When rhombohedral NaSmTe2 [R-3m] is calculated with r2SCAN+rVV10, the K_0 is 33 GPa.
When electrons in the conduction band of triclinic magnesium pyroborate [P-1] is calculated with HSE06+SOC, the Seebeck coefficient at 600 K and a carrier concentration of 1e+18 cm⁻³ is -490 μV/K, the Seebeck coefficient at 600 K and a carrier concentration of 1e+19 cm⁻³ is -295 μV/K and the Seebeck coefficient at 600 K and a carrier concentration of 1e+20 cm⁻³ is -122 μV/K.
We ran r2SCAN on bcc iron [Im-3m] and found that its absorptive part of the interband relative permittivity at 0.5 eV is 3.3, its absorptive part of the interband relative permittivity at 0.75 eV is 6.4, its absorptive part of the interband relative permittivity at 1 eV is 9.9, its absorptive part of the interband relative permittivity at 1.25 eV is 12, its absorptive part of the interband relative permittivity at 1.5 eV is 16 and its absorptive part of the interband relative permittivity at 2 eV is 17.
We ran WC on tetragonal FeCo2AlC [P4/mmm] (+1% (100) biaxial strain) and found that its near-Fermi-level density of states (DOS, window half-width ≈ 0.2 eV) is 0.737 states/eV per atom, its spin polarization ratio near the Fermi energy is -38.02 % and its largest on-site spin moment is 0.691 Bohr magnetons.
We ran r2SCAN+SOC on W2MnNi9 [P4/mmm] and found that its spin magnetization is 0.59 T.
We ran CCSD(T) embedded in RPA+ on diffusion of oxygen-site nitrogen via oxygen vacancies in garnet Y3Al5O12 (q=-1) (remark: At the highest saddle the closed shell isn't the lowest electronic state; The program warned of gap_may_close; A doubles amplitude reaches 0.17, so one determinant may be a poor start; this method missed its lab check) and found that its migration energy E_m parallel to [1 -1 -1] is 3.50 eV.
When tetragonal VRuCo2 [P4/mmm] is calculated with HSE06, the lowest zone-center optical phonon frequency (negative if imaginary) is 182.6 cm^-1.
We ran r2SCAN on BaAg2Nb2O7 [Imm2] and found that its K_0 is 124 GPa.